Calculated properties

P42/mnm SnO2(101) on R-3 CaPtF6(11-20) by r2SCAN+rVV10 with HSE06 band edges → valence band offset ΔEv (positive if lower in CaPtF₆) 0.725 eV, conduction band offset ΔEc (positive if lower in CaPtF₆) -1.07 eV